First-principles data

Tm6UO12 [R-3, #148] (at 300 K) was studied in DFT-r2SCAN, where its single-grain lattice thermal conductivity κl (a axis, 100 nm grain) equals 2.9 W/m·K, its κL along b in a single 100 nm grain equals 2.9 W/m·K and its intragranular κ_lat along the c axis (grain size 100 nm) equals 4.0 W/m·K.